formula; space group; system; functional; remark; result
InMg2Pt2Sc5; P4/mbm; -; r²SCAN; -; "ħω_p (intraband, unscreened) 2.84 eV; minimum unscreened plasma energy over polarizations 2.10 eV; lowest plasmon excitation energy 12.38 eV; total solar absorptance of an opaque surface 44 %; T_vis of a 10 nm film 29 %; spectral extent of optical hyperbolicity 0.00 eV"
Bi2ScIrO8; Cmmm; -; r²SCAN; -; "electric field gradient Vzz at Bi 13.3 ×10²¹ V/m²; modulus of the bismuth nuclear quadrupole coupling e²Qq/h 136 MHz; highest zero-field quadrupole resonance frequency of the Bi nuclei 22.7 MHz; electric field gradient Vzz at Sc 5.89 ×10²¹ V/m²; ηQ(Sc) 0.14"
AlMn3; P6_3/mmc; -; r²SCAN; -; "shear elastic modulus 68 GPa; E-modulus 162 GPa"
P41212 SiO2(001) on Fm-3m HfN(100); -; -; r²SCAN+rVV10; this method missed its lab check; out-of-plane static εr of the film 3.87
BeZn4S3Te2; R3m; -2% biaxial strain in the (10-10) plane; PET-OMat-S (machine-learned potential); without LO-TO splitting; highest optical phonon frequency at Γ 508 cm^-1
Nb3Ti4; I4/mmm; -; r²SCAN; metallic, and in good metals electrons carry most of the heat; "Pugh's ratio B/G 4.45; compressional wave velocity 5.10 km s⁻¹; average sound velocity 2.40 km s⁻¹; Debye characteristic temperature 274 K; κ_min 0.77 W/m·K"
BiLaO4; C2/c; -; r²SCAN; -; highest longitudinal-optic (LO) polar mode frequency 635 cm^-1
YAu3Zn2; P63/mmc; -; r²SCAN; -; mean interband ε″ (800–2500 nm) 44
Cl4ORbU; C2/m; -; r²SCAN+rVV10; -; "per-atom electron population of the occupied Rb(4p) states 6.0; Rb 4p-band center vs. VBM (occupied states) -9.59 eV; per-atom electron population of the occupied U(6d) states 1.7; U 6d-band center vs. VBM (occupied states) -3.63 eV; per-atom electron population of the occupied U(5f) states 2.6; U 5f-band center vs. VBM (occupied states) -1.59 eV"
H3NiZr; Cmcm; n-type carriers; r²SCAN+SOC; The undoped crystal's own electrons and holes change the coefficient by 10 μV/K or more up to 10²¹ per cm³ at 300 K, up to 10²¹ at 600 K and up to 10²¹ at 900 K, and the second set's often at heavier doping and lower temperature too. Those values, of which some even have their sign reversed, hang on the overlap, and on giving electrons and holes the same relaxation time. r2SCAN can close a real gap; "Seebeck coefficient (1e+18 cm⁻³ doping, 600 K) 2 μV K⁻¹; Seebeck coefficient (1e+19 cm⁻³ doping, 600 K) 2 μV K⁻¹; Seebeck coefficient (1e+20 cm⁻³ doping, 600 K) 2 μV K⁻¹; Seebeck coefficient (1e+21 cm⁻³ doping, 600 K) 2 μV K⁻¹"
rhombohedral Sb; R-3m; dilute Bi solute; r²SCAN+rVV10; it replaces Sb; "enthalpy of dissolution of the solute from its elemental form 0.03 eV; solution enthalpy at the solid solubility limit 0.06 eV; change in volume on solute incorporation 1.4 Å³ per solute atom"
Cu5IrPdTe7; R3m; -; r²SCAN+rVV10; -; ΔEf -0.07 eV per atom
GaAl2BAs4; Pmm2; neutral As-on-Al antisite, 64-atom cell; HSE; -; "computed max. energy gap near EF 0.736 eV; total spin magnetic moment of the cell 0.000 μB; maximum site-projected spin moment 0.000 μB"
LiMnP2O7; C2; -; r²SCAN+U; -; "Bader volume averaged over Li sites 3.4 Å3; Bader volume averaged over Mn sites 8.0 Å3; Bader volume averaged over P sites 2.7 Å3; Bader volume averaged over O sites 14.3 Å3"
C7H6BrNO; P21/c; -; r²SCAN+rVV10; -; "mean Bader charge on carbon atoms 0.08 e; mean Bader charge on hydrogen atoms 0.17 e; mean Bader charge on oxygen atoms -0.77 e; mean Bader charge on nitrogen atoms -0.68 e; mean Bader charge on bromine atoms -0.10 e"
hexagonal Y(OH)3; P63/m; -; HSE; -; computed minimum direct band gap 5.59 eV